Calculated properties

Co₂Ni (space group Fd-3m, #227) by BEEF-vdW → net moment per formula unit 4.12 μB